First-principles data

crystal; case; theory; non-dissociative H2 adsorption energy with the r2SCAN functional [eV]
dehydrated dioptase (CuSiO3); (10-11) face; DFT-r2SCAN; -0.22